r2SCAN meta-GGA run on LiIrS2 in P63/mmc finished: volume of the unit cell (Z = 2) = 134.9 Å³
vdW-DF2 run on HfTi2GeO8 in Cm finished: volume of the unit cell (Z = 2) = 308.8 Å³, volume per atom = 12.87 Å³
rev-vdW-DF2 run on Re4Si7 in Cm finished: volume of the unit cell = 609.4 Å³, number of formula units Z = 4, volume per atom = 13.85 Å³
r2SCAN meta-GGA run on AgSb in Fm-3m finished: volume of the unit cell = 189.4 Å³, number of formula units Z = 4
HSE06 hybrid DFT run on Sc2InYN4 in P2/m finished: volume of the unit cell (8 atoms) = 99.49 Å³, volume per atom = 12.44 Å³
RPBE run on ottemannite Sn2S3 in Pnma (remark: it relaxed far from the starting structure) finished: volume of the unit cell = 732.4 Å³, number of atoms in the cell = 20
DFT (PBEsol) run on CoMn8 in I4/mmm (remark: not the ground state; doubtful) finished: volume of the unit cell (18 atoms) = 185.2 Å³
MACE-MPA-0+D3(BJ) (machine-learned potential) run on AsSbCl3I3 in P3 finished: volume of the unit cell = 288.2 Å³, number of atoms in the cell = 8
r²SCAN+rVV10 run on orthorhombic Pb3O4 in Pbam finished: volume of the unit cell = 506.2 Å³, number of formula units Z = 4, volume per atom = 18.08 Å³
r²SCAN+rVV10 run on AlGeSe4 in I-42m finished: volume of the unit cell = 312.6 Å³, number of atoms in the cell = 12
DFT (PBEsol) run on DyCuP2 in I-4m2 finished: volume of the unit cell = 136.4 Å³, number of formula units Z = 2, volume per atom = 17.05 Å³
HSE06+D3 run on KSbI4 in C2/m finished: volume of the unit cell (12 atoms) = 531.4 Å³
revTPSS run on RuNi in R-3m finished: volume of the unit cell (hexagonal axes) = 72.03 Å³, number of formula units Z = 3
HSE06 hybrid DFT run on KCdSb in P6_3/mmc finished: volume of the unit cell = 210.9 Å³, number of atoms in the cell = 6, volume per atom = 35.16 Å³
r2SCAN meta-GGA run on Li7Cu2Si in Imma finished: volume of the unit cell = 612.4 Å³, number of atoms in the cell = 40
DFT (PBEsol) run on Au2Ag2In in C2/c finished: volume of the unit cell = 351.7 Å³, number of formula units Z = 4
DFT (PBEsol) run on cubic ReO3 in Pm-3m finished: volume of the unit cell (4 atoms) = 52.60 Å³
MEAM (force field) run on Ni in Pm-3n finished: volume of the unit cell = 90.15 Å³, number of atoms in the cell = 8
r2SCAN meta-GGA run on LaZn5 in Cmmm finished: volume of the unit cell = 228.2 Å³, number of formula units Z = 2
DFT (PBEsol) run on TaWN2 in P3m1 finished: volume of the unit cell (4 atoms) = 48.91 Å³
r2SCAN meta-GGA run on HfZr2VN4 in P2/m finished: volume of the unit cell (8 atoms) = 90.90 Å³
HSE06 hybrid DFT run on In2SnS in I-42d finished: volume of the unit cell = 497.0 Å³, number of atoms in the cell = 16
PBEsol+D3(BJ) run on AuAlAsBr in R3m finished: volume of the unit cell (hexagonal axes) = 293.6 Å³, number of formula units Z = 3
HSE06 hybrid DFT run on Fe2CoB2 in P2/m finished: volume of the unit cell = 45.61 Å³, number of atoms in the cell = 5
r²SCAN+U run on CsYPuBr6 in P-31c finished: volume of the unit cell = 792.2 Å³, number of atoms in the cell = 18
r²SCAN0+SOC run on Ge2N2O in Cmc2_1 finished: volume of the unit cell (20 atoms) = 272.7 Å³, volume per atom = 13.64 Å³
HSE12 run on CoMn in Pm-3m (remark: doubtful) finished: volume of the unit cell (Z = 1) = 29.05 Å³
MS0 run on ordered PtSi0.5Ge1.5 in P3m1 finished: volume of the unit cell = 126.0 Å³, number of atoms in the cell = 6, volume per atom = 21.00 Å³
r2SCAN meta-GGA run on CaAg5P in I4/mmm finished: volume of the unit cell = 522.8 Å³, number of formula units Z = 4, volume per atom = 18.67 Å³
r2SCAN meta-GGA run on Ca2RhPd3Ga4 in P-4m2 finished: volume of the unit cell = 185.4 Å³, number of atoms in the cell = 10
MACE-MPA-0 (machine-learned potential) run on LiNiP3O9 in R3 finished: volume of the unit cell (hexagonal axes, 42 atoms) = 603.4 Å³, volume per atom = 14.37 Å³
r2SCAN meta-GGA run on CuAu-ordered CuAlS2 finished: volume of the unit cell = 73.28 Å³, number of formula units Z = 1